formula  space group  functional  result
LiSrSnN (lithium strontium tin nitride)  I4mm  r2SCAN  volume of the unit cell 159.1 Å³; number of formula units Z 2
MgGaAlSe2STe  P1  HSE06  volume of the unit cell 184.1 Å³; number of atoms in the cell 7; volume per atom 26.30 Å³
CuHg$_{2}$GaSe$_{3}$S  P1  vdW-DF-cx  unit cell volume 199.0 Å³; number of atoms in the cell 8; volume per atom 24.87 Å³
TaNbC (tantalum niobium carbide)  P31m  r2SCAN  unit cell volume 125.4 Å³; number of atoms in the cell 9
CdHgMg$_{2}$SSe$_{3}$  Cm  PBEsol  volume of the conventional unit cell (32 atoms) 847.4 Å³
BiInTe (bismuth indium telluride)  Pnma  r2SCAN+rVV10  volume of the conventional unit cell (Z = 4) 414.6 Å³
K$_{4}$SnSb$_{2}$F$_{14}$  P-1  r2SCAN  cell volume (21 atoms) 340.6 Å³; volume per atom 16.22 Å³
Ni2V5S10  C2/m  r2SCAN  unit cell volume (34 atoms) 559.0 Å³
Mg2HgSe3  Imm2  r2SCAN  volume of the conventional unit cell 327.6 Å³; number of atoms in the cell 12
YRhZnSi  Pna21  r2SCAN  unit cell volume 274.2 Å³; number of atoms in the cell 16; volume per atom 17.14 Å³
Na$_{4}$Ce$_{3}$MnS$_{8}$ (sodium cerium manganese sulfide)  R-3m  r2SCAN  unit cell volume (hexagonal axes, 48 atoms) 1118 Å³
BiRuO$_{3}$ (bismuth ruthenium oxide)  R3c  MACE-MPA-0 (machine-learned potential)  cell volume (hexagonal axes, 30 atoms) 383.5 Å³; volume per atom 12.78 Å³